compound  space group  system  functional  remark  result
tetragonal YZn2Ga2 intermetallic  I4/mmm, no. 139  at p = 1.5 GPa  SevenNet-l3i5 (machine-learned potential)  -  softest optical mode frequency at q = 0 (negative if unstable) 48.55 1/cm
RbAgSe4  P212121  Br on Se's site, site 4a at 0.19 0.86 0.1, in the growth that favours it most  r2SCAN+rVV10 with HSE06 band edges  -  defect formation enthalpy with the Fermi energy at midgap 1.27 eV
monoclinic Y6As5Te  C2/m, no. 12  -  r2SCAN+rVV10  -  average QTAIM atomic volume of Y 15.7 Å^3; average QTAIM atomic volume of As 33.9 Å^3; average QTAIM atomic volume of Te 38.0 Å^3
tetragonal AgPdInF6 (silver palladium indium fluoride)  P42nm, no. 102  -  r2SCAN shifted to the HSE06 gap  -  static index of refraction (electronic only) 1.66; electronic dielectric constant 2.74; index of refraction n for 589 nm light 1.72; birefringence Δn at long wavelengths 0.015; Δn at 589 nm 0.012; Abbe number (ν_d) 8.1
B2Si3GeP2  C2  -  AFQMC  -  cohesion energy 4.804 eV per atom
tetragonal LaYIn2 intermetallic  P4/mmm, no. 123  -  r2SCAN meta-GGA  -  real dielectric function ε_1(633 nm) -5.5; imaginary part of the relative permittivity at 633 nm 24
pre-perovskite PbTiO3  I4/m  holes  HSE06 + spin-orbit coupling  -  maximum PF/τ at 300 K 10 ×10¹⁰ W/(m K² s); maximum PF/τ at 600 K 25 ×10¹⁰ W/(m K² s); maximum PF/τ at 900 K 34 ×10¹⁰ W/(m K² s)
tetragonal lanthanum vanadate  I41/amd, no. 141  La/V site exchange, charge: 0  r2SCAN meta-GGA  ends as another defect, in which an exchanged atom lies far from the site that it was given  formation energy of a close antisite pair 5.92 eV